First-principles data

Formula & Symmetry & Theory & Result \\
\hline
Zr2NiSi & P21/m & r²SCAN & superconducting gap parameter Δ 0.28 meV; relative width of the superconducting gap distribution 39 %; London penetration length 74 nm; superconducting coherence length 150 nm; electronic specific heat coefficient γ including electron-phonon enhancement 11 mJ/(K² mol of formula units); N(E$_{F}$) for both spins 0.75 per eV per atom \\
Sr$_{2}$Pd$_{4}$ZnSi$_{3}$ & #115 & r²SCAN & superconducting gap parameter Δ 0.39 meV; relative width of the superconducting gap distribution 44 %; London penetration length 55 nm; superconducting coherence length 180 nm; electronic specific heat coefficient γ including electron-phonon enhancement 19 mJ/(K² mol of formula units); N(E$_{F}$) for both spins 0.48 per eV per atom \\
SrPdSn$_{3}$ & #107 & r²SCAN & superconducting gap parameter Δ 0.052 meV; London penetration length 51 nm; superconducting coherence length 2200 nm; electronic specific heat coefficient γ including electron-phonon enhancement 5.9 mJ/(K² mol of formula units); N(E$_{F}$) for both spins 0.34 per eV per atom; Drude plasma frequency 4.6 eV \\
padmaite (BiPdSe) & - & PBEsol + SOC & superconducting gap parameter Δ 0.032 meV; London penetration length 79 nm; superconducting coherence length 1900 nm; electronic specific heat coefficient γ including electron-phonon enhancement 4.7 mJ/(K² mol of formula units); N(E$_{F}$) for both spins 0.48 per eV per atom; Drude plasma frequency 3.0 eV \\
LaZn$_{2}$ & #74 & r²SCAN & superconducting gap parameter Δ 1.0 meV; relative width of the superconducting gap distribution 30 %; London penetration length 75 nm; superconducting coherence length 37 nm; electronic specific heat coefficient γ including electron-phonon enhancement 13 mJ/(K² mol of formula units); N(E$_{F}$) for both spins 0.93 per eV per atom \\
V3CP & Cmcm & r²SCAN & superconducting gap parameter Δ 1.1 meV; relative width of the superconducting gap distribution 59 %; London penetration length 69 nm; superconducting coherence length 32 nm; electronic specific heat coefficient γ including electron-phonon enhancement 15 mJ/(K² mol of formula units); N(E$_{F}$) for both spins 0.77 per eV per atom \\
SrAu$_{3}$Ge & #129 & r²SCAN & superconducting gap parameter Δ 0.74 meV; relative width of the superconducting gap distribution 29 %; London penetration length 57 nm; superconducting coherence length 90 nm; electronic specific heat coefficient γ including electron-phonon enhancement 12 mJ/(K² mol of formula units); N(E$_{F}$) for both spins 0.43 per eV per atom \\
CuAuSn & #139 & PBEsol + SOC & superconducting gap parameter Δ 0.049 meV; London penetration length 34 nm; superconducting coherence length 3000 nm; electronic specific heat coefficient γ including electron-phonon enhancement 3.2 mJ/(K² mol of formula units); N(E$_{F}$) for both spins 0.31 per eV per atom; Drude plasma frequency 7.0 eV \\